First-principles data

| compound | symmetry | functional | result |
|---|---|---|---|
| 4H(a)-tantalum diselenide | - | r2SCAN+rVV10 | shortest Ta–Se bond length 2.60 Å |
| Rh4Ir3Zn | #12 | r²SCAN | shortest Rh–Zn bond length 2.64 Å; dNN(Ir–Ir) 2.66 Å; shortest Rh–Ir bond length 2.66 Å |
| Mg2PdAl3 | #194 | r²SCAN | shortest Pd–Al bond length 2.61 Å; shortest Mg–Al bond length 3.04 Å |
| Cs3ScPu2Se6 | C2/m | r2SCAN+rVV10 | shortest Sc–Se bond length 2.77 Å; shortest Pu–Se bond length 2.93 Å; shortest Cs–Se bond length 3.54 Å |
| Cu2Sb (dicopper antimonide) | #12 | r2SCAN+rVV10 | dNN(Cu–Cu) 2.41 Å; shortest Cu–Sb bond length 2.62 Å |
| UCo5 | #166 | r²SCAN | dNN(Co–Co) 2.35 Å; shortest U–Co bond length 2.74 Å |
| AgAu5Al | #123 | r²SCAN | shortest Au–Al bond length 2.59 Å; shortest Ag–Au bond length 2.93 Å; dNN(Au–Au) 2.93 Å |
| CaYInCl6 | #163 | r2SCAN+rVV10 | shortest Y–Cl bond length 2.64 Å; shortest Ca–Cl bond length 2.73 Å; shortest In–Cl bond length 3.14 Å |
| Sc3Ta3Ru10B4 | #38 | r²SCAN | shortest Ru–B bond length 2.19 Å; shortest Ta–Ru bond length 2.63 Å; shortest Sc–B bond length 2.70 Å |
| Mg2ZnIn | #123 | r²SCAN | shortest Mg–Zn bond length 2.84 Å; dNN(In–In) 3.17 Å |
| Rb2Ag2HfTe4 | C222 | r2SCAN+rVV10 | shortest Hf–Te bond length 2.74 Å; shortest Ag–Te bond length 2.81 Å; shortest Rb–Te bond length 3.79 Å |
| SrCuTeO6 | #149 | r²SCAN | shortest Te–O bond length 1.92 Å; shortest Cu–O bond length 1.93 Å; shortest Sr–O bond length 2.53 Å |
| CaY2Ni | #123 | r²SCAN | shortest Y–Ni bond length 2.91 Å; dNN(Ca–Ca) 3.45 Å |
| Hf3Zn | Pm-3m | r²SCAN | dNN(Hf–Hf) 3.03 Å; shortest Hf–Zn bond length 3.03 Å |
| Mg6Ni5Rh | #65 | r²SCAN | shortest Mg–Ni bond length 2.60 Å; shortest Mg–Rh bond length 2.63 Å |
| Zr2Pt2AlSb | I-42d | r²SCAN | shortest Zr–Pt bond length 2.66 Å; shortest Pt–Al bond length 2.69 Å; shortest Pt–Sb bond length 2.77 Å |